According to r2SCAN+SOC, orthorhombic ZrMnAl (space group Amm2, #38) has a total spin magnetisation (μ₀M_spin) of 0.26 T.
At the r2SCAN with HSE06 band edges level, Oᵢ in cubic magnesium orthogermanate (space group Fd3̄m, #227) (growth conditions giving the lowest defect formation energy) (remark: further charges may be stable) shows a formation energy at the VBM for charge state +1 of 2.67 eV, a formation energy at the VBM for charge state 0 of 3.99 eV, a formation energy at the VBM for charge state -1 of 8.32 eV and a formation energy at the VBM for charge state -2 of 12.48 eV.
According to r2SCAN+rVV10, monoclinic RbBaVS₄ (space group P2₁/m, #11) has a magnetization M of 0.00 μ_B/atom.
At the hybrid DFT (HSE06) level, honeycomb sodium iridate shows a maximum absolute local magnetic moment on Ir (atomic-sphere integration) of 0.46 μ_B and a maximum absolute local magnetic moment on O (atomic-sphere integration) of 0.12 μ_B. In experiments on it, the ordered moment is 0.22 μB (for Ir, zigzag order, neutron diffraction).
According to DFT (r2SCAN), orthorhombic CaLaSi (space group Pnma, #62) has an electron occupation of the 5d subshell per lanthanum atom of 2.2, a La 5d-band center vs. EF (occupied states) of -1.45 eV, an electron occupation of the 4f subshell per lanthanum atom of 0.1, a La 4f-band center vs. EF (occupied states) of -1.14 eV, an electron occupation of the 3p subshell per silicon atom of 3.6 and a Si 3p-band center vs. EF (occupied states) of -1.61 eV.
According to DFT (r2SCAN), tetragonal Tl₂CuZnF₆ (space group I4/mmm, #139) has an energy above hull (E_hull) of 8 meV per atom, a crystal binding energy relative to isolated atoms of 3.60 eV per atom, a crystallographic density Dx of 7.55 g/cc and a formation energy with SOC of -2.081 eV per atom.
At the r2SCAN+rVV10 level, non-crystalline C₅₂H₄₈ (at.%, ρ = 1.693 g/cm³) (remark: a learned potential made the glass) shows a Cahill-Pohl lower limit to the thermal conductivity at 300 K of 1.9 W/(m K), a Cahill–Pohl κ_min in the high-temperature limit of 2.8 W/(m K), a longitudinal elastic wave speed of 8.64 km/s and a transverse sound velocity of 4.69 km/s.
According to r2SCAN+U+rVV10, SrNi2Te3O8Cl2 (space group P21/c) has an in-plane effective electron mass m*e,∥ of 8.1 m₀, a density of states effective mass for electrons of 4.8 m₀, an effective DOS Nc (T = 300 K) of 2.6e+20 per cm³, an energy of the next same-spin conduction band above the lowest conduction band of 0.00 eV, a hole effective mass mp* of 5.7 m₀ and an in-plane hole effective mass of 5.7 m₀.
At the r2SCAN+rVV10 level, monoclinic Tl₂Y₂HfSe₆ (space group C2/m, #12) shows a mean atomic volume of 29.4 Å³/atom.
According to DFT (r2SCAN), rhombohedral Ag₂TiI₆O₁₈ (space group R3̄, #148) has a minimum iodine–oxygen bond distance d_min of 1.81 Å, a minimum titanium–oxygen bond distance d_min of 1.96 Å and a minimum silver–oxygen bond distance d_min of 2.51 Å.
At the DFT (r2SCAN) level, tetragonal LaNbRu (space group P4/nmm, #129) shows a La 5d partial density of states at the Fermi level per eV per La atom of 1.03, a La 4f partial density of states at the Fermi level per eV per La atom of 0.11, a Nb 4d partial density of states at the Fermi level per eV per Nb atom of 0.93 and a Ru 4d partial density of states at the Fermi level per eV per Ru atom of 0.43.
According to r2SCAN+rVV10, the (0001) facet of rhombohedral zirconium diselenide (space group R3̄m, #166) (top layer Se, then Zr) has an E_cleav of 17.8 meV/Å^2 and a directionally averaged tensile surface stress of -0.1 N/m.
At the hybrid DFT (HSE06) level, triclinic Fe₄(P₄O₁₃)(PO₄)(P₂O₇) (space group P1̄, #2) shows a calculated minimum vertical gap between the valence and conduction bands of 0.42 eV.
According to DFT (r2SCAN), the (001) facet of tetragonal Nb₄CoP (space group P4/mcc, #124) (top layer half a plane of CoP, then 4 Nb) has a surface energy σ of 2.43 J m-2.
At the DFT (r2SCAN) level, RuPt4 (space group R-3m) shows an electronic density of states N(EF) with SO coupling of 1.34 per eV per atom and a cohesive energy per atom with spin-orbit coupling (SOC) of 5.33 eV per atom.
According to r2SCAN+rVV10, tetragonal Pd₄S(001) with a tetragonal TaAs(001) overlayer has a shortest nearest-neighbor distance across the interface of 2.48 Å and a Φ(film) − Φ(substrate) of -0.398 eV.